First-principles data

compound; symmetry; case; functional; remark; result
Hf-Ti-Rh compound HfTi₂Rh₅; Pbam, No. 55; -; r2SCAN; -; "absolute value of the nuclear quadrupole coupling constant of titanium 6.63 MHz; highest NQR transition frequency for Ti 1.30 MHz"
BCrMg₂O₅; Pbam, No. 55; -; r2SCAN+U; -; "Cr 3d orbital occupancy per atom 4.1; barycentre of the filled part of the Cr 3d band referenced to the valence band edge Ev -1.94 eV; B 2p orbital occupancy per atom 1.0; barycentre of the filled part of the B 2p band referenced to the valence band edge Ev -5.62 eV; O 2p orbital occupancy per atom 5.2; barycentre of the filled part of the O 2p band referenced to the valence band edge Ev -3.49 eV"
CdClHS; Pmn2₁, No. 31; -; r2SCAN; -; "m*h,a 0.36 m_0; hole effective mass along [001] 1.9 m_0; m*h,b 5.8 m_0"
cesium nickel hafnium sulfide (CsNiHfS₃); P1̄, No. 2; -; r2SCAN; -; "density-of-states mass of conduction electrons 3.6 m_0; conduction band effective density of states Nc at room temperature 1.7e+20 cm⁻³; gap to the next-higher conduction band in the same spin channel 0.03 eV; effective mass of a hole (m*h) 2.1 m_0; effective hole mass for density of states calculations 4.6 m_0; effective valence band density of states (300 K) 2.5e+20 cm⁻³"
lithium actinium neptunium sulfide (LiAc₂NpS₆); P2₁/c, No. 14; -; r2SCAN; -; "maximum integrated spin magnetization within an atomic sphere 2.33 μ_B; average spin splitting within 1 eV below the valence band maximum 0.022 eV; average spin splitting in the lowest 1 eV of unoccupied states 0.009 eV; total energy of the lowest non-AM ordering minus that of the lowest AM ordering 0.6 meV per magnetic atom"
jeremejevite Al₆B₅F₃O₁₅; -; 300 K; r2SCAN; -; "median heat-carrier MFP 60 nm; median vg of heat-carrying phonons 4.6 km s⁻¹; thermal-conductivity-weighted median phonon lifetime 13 ps"
Mg2InNbN4; Pmn21; -; r2SCAN; -; "average Mg Bader charge 1.70 e; average In Bader charge 1.56 e; average Nb Bader charge 2.35 e; average N Bader charge -1.83 e"
TaNb4B6; Cmmm; -; r2SCAN; -; "G 215 GPa; Young's modulus of elasticity 516 GPa"
Ag-Ga-Al compound Ag₆GaAl₅; C2/m, No. 12; -; r2SCAN; -; "imaginary part of the interband dielectric function at 3 eV 10; imaginary part of the interband dielectric function at 5 eV 3.6"
Zr-Au-Al compound Zr₂AuAl₃; R3̄m, No. 166; -; r2SCAN; -; "elastic stiffness constant C11 251 GPa; elastic stiffness constant C12 65.1 GPa; elastic stiffness constant C13 77.7 GPa; elastic stiffness constant C33 265 GPa; elastic stiffness constant C44 87.6 GPa; elastic stiffness constant C14 -4.5 GPa"
AuSc3O6; Pbca; -; r2SCAN; -; "density 5.73 g/cm³; energy relative to competing phases 100 meV atom⁻¹; atomisation energy per atom 6.09 eV atom⁻¹"
GeSrTe₂; P4/mmm, No. 123; -; r2SCAN+rVV10; -; "density 5.34 g/cm³; atomisation energy per atom 3.64 eV atom⁻¹"
chromium hafnium telluride (CrHfTe₄); P2/m, No. 10; -; r2SCAN+rVV10; -; "chromium 3d density of states at the Fermi energy per eV per chromium atom 0.27; hafnium 5d density of states at the Fermi energy per eV per hafnium atom 0.18; tellurium 5s density of states at the Fermi energy per eV per tellurium atom 0.007; tellurium 5p density of states at the Fermi energy per eV per tellurium atom 0.40"
K2CrOF5; Cmcm; -; r2SCAN+U; without LO-TO splitting; highest-frequency Γ mode without LO–TO splitting 997 cm⁻¹
barium indium oxide (Ba₂In₂O₅); P2₁/c, No. 14; at the lattice parameters of Ba₂Bi₂O₅; PBEsol; without LO-TO splitting; highest-frequency Γ mode without LO–TO splitting 623 cm⁻¹
BaAu4In2; I4/mcm; -; r2SCAN; -; "minimum Au–Au interatomic distance 2.79 Å; Au–In nearest-neighbor distance 2.84 Å; Ba–Au nearest-neighbor distance 3.44 Å"
calcium gallium selenide (CaGa₂Se₄); I422, No. 97; Ca vacancy (V_Ca), optimal growth conditions for forming the defect; r2SCAN+rVV10 with HSE06 band edges; -; formation energy for EF in the middle of the band gap 0.34 eV
FeMgO₆SrY; Pc, No. 7; -; r2SCAN; -; formation energy -2.70 eV atom⁻¹
Cd₂Li₂PSb; R3m, No. 160; -; r2SCAN; -; volume per atom 21.8 Å3/atom
CuGeLa₃S₇; P6₃, No. 173; La-on-Ge antisite defect (La_Ge), optimal growth conditions for forming the defect; r2SCAN with HSE06 band edges; -; "E_f(q = +1, EF = E_VBM) 2.26 eV; E_f(q = -1, EF = E_VBM) 3.42 eV"
barium lead tungsten oxide (Ba₂PbWO₆); C2/m, No. 12; (101) slab; r2SCAN; perhaps lowered by a distortion; surface energy 0.49 J m⁻²
C₃₄H₁₈O₂₀Sr₅; P1̄, No. 2; -; r2SCAN+rVV10; -; "energy above the ground-state hull 165 meV atom⁻¹; atomisation energy per atom 5.71 eV atom⁻¹; density 2.33 g/cm³"
GeMn₁₆Si; C2/m, No. 12; -; HSEsol; -; calculated energy band gap 0.00 eV
C₁₂H₁₄CdCl₂N₂; P2₁/c, No. 14; -; r2SCAN+rVV10; -; me* 3.70 m_0
iron gold bromide (FeAuBr₄); P4̄2c, No. 112; -; HSE06; -; "size of the largest magnetic moment inside any iron atomic sphere 3.91 μ_B; size of the largest magnetic moment inside any bromine atomic sphere 0.12 μ_B"
magnesium zinc oxide (Mg₇ZnO₈); P4/mmm, No. 123; -; r2SCAN; -; "density 4.03 g/cm³; atomisation energy per atom 5.05 eV atom⁻¹"
V-Rh-Pt compound VRh₂Pt₆; C2/m, No. 12; -; r2SCAN; -; "G 107 GPa; Young's modulus of elasticity 281 GPa; Poisson's ratio ν 0.32; density 17.9 g/cm³; bulk modulus of elasticity 253 GPa; universal anisotropy factor AU 0.38"
Ho-Hf-Pt compound HoHfPt₆; P4/mmm, No. 123; -; r2SCAN; -; "surface energy of the most stable facet and termination 1.80 J m⁻²; WF of the most easily formed facet in its most stable termination 4.51 eV; exposed Pt fraction on the most stable surface (top view) 74 %"
Zn3Hg2S4Te; Imm2; -; PBEsol; -; density of states within about 0.2 eV of the Fermi energy 0.037 states/eV per atom
WH; P63/mmc; -; r2SCAN+SOC; -; volume per atom 8.8 Å3/atom
Ba-La-Zn compound BaLa₅Zn₆; Cmmm, No. 65; -; r2SCAN; metallic, and in good metals electrons carry most of the heat; "Pugh's ductility index (B/G) 1.77; vl 3.50 km s⁻¹; transverse sound velocity 1.98 km s⁻¹; Debye-averaged speed of sound 2.20 km s⁻¹; Debye temperature θD 218 K; minimum lattice thermal conductivity 0.46 W m-1 K-1"
barium platinum arsenide (Ba₂PtAs₃); Fmmm, No. 69; -; r2SCAN+rVV10; -; "bare conduction-electron plasma energy Ep 2.76 eV; smallest principal value of unscreened ħω_p 1.36 eV; first (lowest) plasmon energy 11.32 eV; fraction of incident sunlight absorbed by an opaque specimen 59 %; visible light transmittance of a 10 nm film 32 %; bandwidth of hyperbolic dispersion 0.00 eV"